compound, symmetry, theory, electronic DOS in a window of about ±0.4 eV centered on the Fermi energy [states/eV per atom]
Ga4NP2As, P3m1, r²SCAN+D3(BJ)-ATM, 0.050